{"compound": "SrCu₂Ga₈ intermetallic", "space_group": "I4/mmm, no. 139", "method": "DFT-r2SCAN", "vF (rms) [10⁵ m/s]": 8.59, "plasma energy along the a direction [eV]": 6.32, "unscreened plasma frequency along b [eV]": 6.32, "c-axis plasma frequency [eV]": 4.18}
{"compound": "zirconium indium hydride (Zr₃InH₂)", "space_group": "P4/mmm, no. 123", "method": "DFT-r2SCAN", "vF (rms) [10⁵ m/s]": 4.29, "plasma energy along the a direction [eV]": 3.89, "unscreened plasma frequency along b [eV]": 3.89, "c-axis plasma frequency [eV]": 2.98}
{"compound": "Ir₂AgGa intermetallic", "space_group": "P4/mmm, no. 123", "method": "DFT-r2SCAN", "vF (rms) [10⁵ m/s]": 6.28, "plasma energy along the a direction [eV]": 7.20, "unscreened plasma frequency along b [eV]": 7.20, "c-axis plasma frequency [eV]": 5.03}
{"compound": "ScTl intermetallic", "space_group": "P4/mmm, no. 123", "method": "DFT-r2SCAN", "vF (rms) [10⁵ m/s]": 5.48, "plasma energy along the a direction [eV]": 4.75, "unscreened plasma frequency along b [eV]": 4.75, "c-axis plasma frequency [eV]": 3.90}
{"compound": "hafnium germanide (HfGe₂)", "space_group": "P6₂22, no. 180", "method": "DFT-r2SCAN", "vF (rms) [10⁵ m/s]": 7.53, "plasma energy along the a direction [eV]": 5.42, "unscreened plasma frequency along b [eV]": 5.42, "c-axis plasma frequency [eV]": 4.99}
{"compound": "Au3Sn4", "space_group": "R-3m", "method": "DFT-r2SCAN", "vF (rms) [10⁵ m/s]": 10.13, "plasma energy along the a direction [eV]": 6.61, "unscreened plasma frequency along b [eV]": 6.61, "c-axis plasma frequency [eV]": 5.37}
{"compound": "nickel phosphide (NiP)", "space_group": "P6₃/mmc, no. 194", "method": "DFT-r2SCAN", "vF (rms) [10⁵ m/s]": 7.79, "plasma energy along the a direction [eV]": 6.32, "unscreened plasma frequency along b [eV]": 6.32, "c-axis plasma frequency [eV]": 7.18}
{"compound": "TiFeAs", "space_group": "P-62m", "method": "DFT-r2SCAN", "vF (rms) [10⁵ m/s]": 1.78, "plasma energy along the a direction [eV]": 1.23, "unscreened plasma frequency along b [eV]": 1.23, "c-axis plasma frequency [eV]": 2.41}
{"compound": "lithium germanide (LiGe)", "space_group": "Cmcm, no. 63", "method": "DFT-r2SCAN", "vF (rms) [10⁵ m/s]": 11.26, "plasma energy along the a direction [eV]": 9.36, "unscreened plasma frequency along b [eV]": 3.57, "c-axis plasma frequency [eV]": 4.49}